Computed values

Task: estimate the r²SCAN+U result for Ba2MnO3 in C2/c.
Answer: RMS atomic displacement (O, a axis, 298 K) 0.117 Å, rms displacement of O along the b axis at 298 K 0.101 Å and root-mean-square displacement of oxygen along the c axis at 298 K 0.101 Å

Q: What does the study of doping limits (r²SCAN, against HSE06's band edges) give for Mg3ZnSe4 in Pmn2_1?
A: The VBM-referenced Fermi energy at the hole-doping limit is 0.16 eV, the n-type pinning energy below the CBM is -0.04 eV and the higher of the two doping limits, each measured into the gap from its band edge is 0.16 eV.

Task: estimate the DFT (r2SCAN) result for HgZn2S3 in Cc.
Answer: G 27 GPa and Young modulus 72 GPa

Task: estimate the r²SCAN+rVV10 result for Ba3Sc2Bi4 in C2/m.
Answer: mean on-site interatomic force constant (IFC) for Ba 47 N/m, mean on-site interatomic force constant (IFC) for Sc 96 N/m and mean on-site interatomic force constant (IFC) for Bi 71 N/m

Q: What does hybrid DFT (HSE06) give for HfW2O8 in P-3m1?
A: The calculated band gap E_g is 5.3 eV.

Task: estimate the r²SCAN+rVV10 result for Na4Sc3UTe8 in R-3m.
Answer: ab-plane hole mass 12 m_0

Q: What does DFT (r2SCAN) give for Ba3Cu11 in Immm?
A: The ε_2^inter(3 eV) is 8.4 and the ε_2^inter(5 eV) is 4.3.

Task: estimate the r²SCAN+U result for NiUO4 in Imma.
Answer: specific isochoric heat capacity c_v at T = 298 K 0.332 J/(g K)

Q: What does r²SCAN+rVV10 give for CsNiUTe3 in Cmcm?
A: The density of states at the Fermi energy is 0.28 per eV per atom.

Q: What does DFT (r2SCAN) give for Sc2MgO in R-3m?
A: The incompressibility is 81 GPa.

Task: estimate the r²SCAN+U result for Ba2Ni(PO4)2 in P21/c.
Answer: average net Bader charge per Ba atom 1.68 e, average net Bader charge per Ni atom 1.41 e, average net Bader charge per P atom 3.86 e and average net Bader charge per O atom -1.56 e

Q: What does DFT (r2SCAN) give for NaLaGa4S8 in Fddd?
A: The V_zz(Na) is 0.27 ×10²¹ V/m², the EFG asymmetry parameter η at the Na site is 0.56, the absolute value of the nuclear quadrupole coupling constant of sodium is 0.688 MHz and the highest nuclear quadrupole resonance frequency of sodium is 0.362 MHz.